Compound; Space group; Theory; Result
NaLiMnI4; I-4, no. 82; DFT-HSE06; conventional cell volume (Z = 2) 594.2 Å³
antimony trisulfide; C2/m, no. 12; vdW-DF-C09; conventional cell volume (Z = 4) 462.1 Å³